Computed values

Formula	Space group	Case	Method	Remark	Result
amorphous La59Ta31Zr5Te5 oxide	-	-	r2SCAN+rVV10	a learned potential made the glass	electronic dielectric constant 4.27; static dielectric constant 24.3
RuV<sub>2</sub>	-	(0001) slab, ≈13-Å-thick layer, film plane {111} in the underlying cubic frame	HISS	-	density of states within about 0.2 eV of the Fermi level 0.503 states/eV per atom
VAtO<sub>5</sub>	Cc	-	r2SCAN+rVV10	-	volume 13.4 Å³/atom
C<sub>12</sub>H<sub>11</sub>ClN<sub>4</sub>O<sub>2</sub>	P-1	-	HSE06	-	theoretical band gap 3.69 eV
C<sub>8</sub>H<sub>24</sub>Cl<sub>2</sub>N<sub>2</sub>O	C2/c	-	r2SCAN+rVV10	-	energy above hull 53 meV/atom; cohesive energy 3.97 eV/atom; density 1.26 g/cm³
Si-Al-O glass (cation ratio Si:Al = 95:5)	-	-	r2SCAN+rVV10	a learned potential made the glass; the cells have voids; this method failed its lab check; its conductivities tend to be low	Allen-Feldman thermal conductivity (600 K) 1.11 W/(m K)
Mo2NiPd11Zn2	I4/mmm	-	BEEF-vdW	-	energy of formation -0.20 eV/atom
CuAg<sub>3</sub>Br<sub>8</sub>	R-3m	-	LDA	-	density of states within about 0.4 eV of the Fermi level 0.792 states/eV per atom
CN	Pnnm	-	r2SCAN	-	rms displacement along one axis at 0 K (C) 0.041 Å; rms displacement along one axis at 0 K (N) 0.042 Å
Ge<sub>2</sub>Sb<sub>2</sub>Te<sub>3</sub>	R-3m	-	r2SCAN	-	root-mean-square Fermi velocity 7.16 10⁵ m/s; plasma frequency along a 5.50 eV; plasma frequency along b 5.50 eV; plasma frequency along c 5.58 eV
UAg<sub>3</sub>I<sub>2</sub>F<sub>6</sub>	C2/m	-	r2SCAN+U	-	electrons per atom (filled shells, I 5p) 5.3; band centre from the valence band top (filled shells, I 5p) -1.96 eV; electrons per atom (filled shells, F 2p) 5.4; band centre from the valence band top (filled shells, F 2p) -4.57 eV
Pt<sub>2</sub>LaCa<sub>7</sub>	C2	-	r2SCAN	-	shear modulus 12 GPa; Young's modulus 30 GPa
MnNi4Zn3	R-3m	-	r2SCAN	-	net moment 0.68 μB/atom
C<sub>9</sub>H<sub>13</sub>N<sub>3</sub>O<sub>4</sub>	P-1	-	r2SCAN+rVV10 shifted to the HSE06 gap	-	refractive index at 589 nm (at 33° from a) 1.48; refractive index at 589 nm (at 51° from b) 1.81; refractive index at 589 nm (at 29° from c) 1.81
NaGeTaO<sub>5</sub>	C2/c	-	HSE06+D3	-	theoretical least direct gap 5.25 eV; theoretical band gap with spin-orbit coupling 5.23 eV; density 5.91 g/cm³; energy above competing phases 13 meV/atom
argutite (germanium dioxide)	-	vacancy–vacancy complex (V<sub>Ge</sub>–V<sub>O</sub>)	r2SCAN	v_Ge–v_O can rearrange into a lower defect	metastable transition level above valence band (0/-1) 0.32 eV
MnPtCuGa	F-43m	-	r2SCAN	-	electrons per atom (filled shells, Mn 3d) 5.5; band centre from the Fermi level (filled shells, Mn 3d) -3.15 eV; electrons per atom (filled shells, Pt 5d) 9.1; band centre from the Fermi level (filled shells, Pt 5d) -4.01 eV; electrons per atom (filled shells, Cu 3d) 9.7; band centre from the Fermi level (filled shells, Cu 3d) -3.32 eV
YMg2In	P4/mmm	-	r2SCAN	-	field gradient Vzz (In) 10.7 ×10²¹ V/m²; field gradient's asymmetry (In) 0.00; quadrupole coupling size (In) 199 MHz; highest NQR line (In) 33.2 MHz
Ir<sub>5</sub>MgSc<sub>4</sub>	P4/mmm	-	r2SCAN	metallic, and in good metals electrons carry most of the heat	bulk over shear modulus 2.01; longitudinal sound speed 4.94 km/s; transverse sound speed 2.70 km/s; mean sound speed 3.01 km/s; Debye temperature 355 K; minimum lattice thermal conductivity 0.90 W/(m K)
bismuth orthosilicate (110) (I-43d)/aluminum antimonide (110) (F-43m) junction	-	-	r2SCAN+rVV10	-	work of separation 0.65 J/m²; shortest distance across 1.73 Å; interface dipole -0.20 eV
Al7As5Sb2	R3m	In substituting for Al (site 7 of 7), 1 in 21	r2SCAN	-	theoretical gap between filled and empty levels 0.858 eV
wurtzite GaN	P63mc	C on N's site next to S on N's site	r2SCAN	-	transition level above valence band (+1/0) 0.12 eV
InAuPdSc	F-43m	-	r2SCAN	-	interband ε2 (0.5 eV) 87; interband ε2 (0.75 eV) 27; interband ε2 (1 eV) 35; interband ε2 (1.25 eV) 27; interband ε2 (1.5 eV) 13; interband ε2 (2 eV) 6.3
Na<sub>3</sub>InP<sub>2</sub>O<sub>8</sub>	C2/m	(111) face, top layer a half-occupied layer of Na, then O	r2SCAN	-	outer atoms move out from slab middle (Na) -0.56 Å
MoZnN<sub>2</sub>	P6<sub>3</sub>mc	-	r2SCAN	-	rms displacement along one axis at 298 K (Zn) 0.080 Å; rms displacement along one axis at 298 K (Mo) 0.043 Å; rms displacement along one axis at 298 K (N) 0.059 Å
ZnNi<sub>3</sub>Sc<sub>3</sub>	Cmcm	-	r2SCAN	-	mean Bader basin volume (Sc) 11.7 Å³; mean Bader basin volume (Ni) 19.8 Å³; mean Bader basin volume (Zn) 17.1 Å³
Zr<sub>9</sub>LaO<sub>20</sub>	P1	-	r2SCAN	-	bulk over shear modulus 2.74; longitudinal sound speed 7.07 km/s; transverse sound speed 3.50 km/s; mean sound speed 3.93 km/s; Debye temperature 513 K; minimum lattice thermal conductivity 1.5 W/(m K)
HgZn3S4	Pm	P substituting for S (site 3 of 4), 1 in 16	r2SCAN+D4	-	substitution energy 2.67 eV
Os<sub>2</sub>ThSi<sub>2</sub>	I4/mmm	-	r2SCAN	-	rms displacement along one axis at 298 K (Th) 0.070 Å; rms displacement along one axis at 298 K (Os) 0.055 Å; rms displacement along one axis at 298 K (Si) 0.063 Å
CsLuZnS3	Cmcm	-	r2SCAN+rVV10	-	shear modulus 24.3 GPa; Young's modulus 59.4 GPa; Poisson ratio 0.22; density 5.04 g/cm³; hydrostatic bulk modulus 34.1 GPa; universal anisotropy index 0.97
VLa<sub>3</sub>O<sub>6</sub>	Cmc2<sub>1</sub>	-	r2SCAN+U	-	shear modulus 44.9 GPa; Young's modulus 120 GPa; Poisson ratio 0.33; density 5.85 g/cm³; hydrostatic bulk modulus 119 GPa; universal anisotropy index 0.31
NbPt<sub>2</sub>/6H-SiC (000-1) Schottky contact	-	-	r2SCAN	-	interface energy 1.42 J/m²